crystal & symmetry & functional & result & experiment \\
\hline
CdZnSe$_2$ & P$\bar{4}$m2, tetragonal & r2SCAN+rVV10 & E$_{hull}$ 14 meV per atom; E$_{coh}$ per atom 2.87 eV atom⁻¹; crystal density 5.52 g/cc & - \\
C$_{11}$H$_{14}$BrNO$_3$S & P$\bar{1}$, triclinic & r2SCAN+rVV10 & E$_{hull}$ 221 meV per atom; E$_{coh}$ per atom 4.61 eV atom⁻¹; crystal density 1.73 g/cc & - \\
chromium dinitride & P$\bar{6}$m2, hexagonal & r2SCAN meta-GGA & E$_{hull}$ 254 meV per atom; E$_{coh}$ per atom 4.68 eV atom⁻¹; crystal density 5.69 g/cc & - \\
monoclinic potassium hexabromotellurate & - & r2SCAN+rVV10 & E$_{hull}$ 0.0 meV per atom; E$_{coh}$ per atom 2.63 eV atom⁻¹; crystal density 3.83 g/cc; heat of formation with spin-orbit effects included -1.147 eV atom⁻¹ & - \\
Na$_4$OAt$_2$ & I4/mmm, tetragonal & r2SCAN+rVV10 & E$_{hull}$ 0.0 meV per atom; crystal density 4.93 g/cc; heat of formation with spin-orbit effects included -1.274 eV atom⁻¹ & - \\
K2CaZnP2 & Ibam & r2SCAN+rVV10 & E$_{hull}$ 52 meV per atom; E$_{coh}$ per atom 2.87 eV atom⁻¹; crystal density 2.60 g/cc & - \\
Cm$_6$TeO$_{12}$ & R$\bar{3}$, rhombohedral & r2SCAN meta-GGA & E$_{hull}$ 0.0 meV per atom; E$_{coh}$ per atom 6.22 eV atom⁻¹; crystal density 10.54 g/cc; total moment μ$_{tot}$ 0.00 μB per formula unit; heat of formation with spin-orbit effects included -3.086 eV atom⁻¹ & - \\
Gd3AlVS7 & P63 & r2SCAN meta-GGA & E$_{hull}$ 0.0 meV per atom; E$_{coh}$ per atom 5.41 eV atom⁻¹; crystal density 5.11 g/cc & - \\
Li2SrCaSb2 & P-3m1 & r2SCAN+rVV10 & E$_{hull}$ 12 meV per atom; E$_{coh}$ per atom 3.28 eV atom⁻¹; crystal density 4.11 g/cc; heat of formation with spin-orbit effects included -1.113 eV atom⁻¹ & - \\
BaWN$_3$ & C2, monoclinic & r2SCAN meta-GGA & E$_{hull}$ 77 meV per atom; E$_{coh}$ per atom 5.63 eV atom⁻¹; crystal density 6.56 g/cc; heat of formation with spin-orbit effects included -0.742 eV atom⁻¹ & - \\
MgScRhO4 & Imma & r2SCAN meta-GGA & E$_{hull}$ 9 meV per atom; E$_{coh}$ per atom 5.76 eV atom⁻¹; crystal density 4.92 g/cc & - \\
C$_{11}$H$_{14}$N$_4$O$_7$ & P$\bar{1}$, triclinic & r2SCAN+rVV10 & E$_{hull}$ 456 meV per atom; E$_{coh}$ per atom 4.56 eV atom⁻¹; crystal density 1.66 g/cc & - \\
Ag(O$_2$)$_2$F & C2/m, monoclinic & r2SCAN+rVV10 & E$_{hull}$ 67 meV per atom; E$_{coh}$ per atom 2.94 eV atom⁻¹; crystal density 3.82 g/cc & - \\
LiLaOSe & P4/nmm, tetragonal & r2SCAN meta-GGA & E$_{hull}$ 0.0 meV per atom; E$_{coh}$ per atom 5.41 eV atom⁻¹; crystal density 5.26 g/cc & - \\
C$_2$H$_6$N$_4$O$_4$PRb & Fdd2, orthorhombic & r2SCAN+rVV10 & E$_{hull}$ 21 meV per atom; E$_{coh}$ per atom 4.58 eV atom⁻¹; crystal density 2.41 g/cc & - \\
CsNaAg$_2$Po$_2$ & P$\bar{3}$m1, trigonal & r2SCAN+rVV10 & E$_{hull}$ 15 meV per atom; E$_{coh}$ per atom 2.75 eV atom⁻¹; crystal density 6.80 g/cc; heat of formation with spin-orbit effects included -0.501 eV atom⁻¹ & - \\
K3Au3Sb2 & R-3m & r2SCAN+rVV10 & E$_{hull}$ 0.0 meV per atom; E$_{coh}$ per atom 2.98 eV atom⁻¹; crystal density 6.71 g/cc; heat of formation with spin-orbit effects included -0.496 eV atom⁻¹ & - \\
Ga$_2$TeSe$_2$ & Cc, monoclinic & r2SCAN+rVV10 & E$_{hull}$ 40 meV per atom; E$_{coh}$ per atom 3.35 eV atom⁻¹; crystal density 5.30 g/cc; heat of formation with spin-orbit effects included -0.557 eV atom⁻¹ & - \\
Y3ScSe6 & R-3 & r2SCAN+rVV10 & E$_{hull}$ 42 meV per atom; E$_{coh}$ per atom 5.44 eV atom⁻¹; crystal density 4.72 g/cc & - \\
K3Sr(PO4)2 & C2/m & r2SCAN meta-GGA & E$_{hull}$ 69 meV per atom; E$_{coh}$ per atom 4.94 eV atom⁻¹; crystal density 2.99 g/cc & - \\
RbTlNpSe$_3$ & P2$_1$/m, monoclinic & r2SCAN+rVV10 & E$_{hull}$ 7 meV per atom; E$_{coh}$ per atom 4.03 eV atom⁻¹; crystal density 6.63 g/cc; heat of formation with spin-orbit effects included -1.286 eV atom⁻¹ & - \\
LaSc$_3$Te$_6$ & P2$_1$/m, monoclinic & r2SCAN+rVV10 & E$_{hull}$ 32 meV per atom; E$_{coh}$ per atom 4.72 eV atom⁻¹; crystal density 5.76 g/cc; heat of formation with spin-orbit effects included -1.517 eV atom⁻¹ & - \\
Li2HfI6 & R-3 & r2SCAN+rVV10 & E$_{hull}$ 0.0 meV per atom; E$_{coh}$ per atom 3.27 eV atom⁻¹; crystal density 5.20 g/cc; heat of formation with spin-orbit effects included -1.187 eV atom⁻¹ & - \\
lindgrenite (Cu$_3$Mo$_2$O$_8$(OH)$_2$) & - & r2SCAN+U & E$_{hull}$ 0.0 meV per atom; crystal density 4.31 g/cc & density = 4.31 g/cm³ (lindgrenite, single crystal, calculated from unit cell, X-ray) \\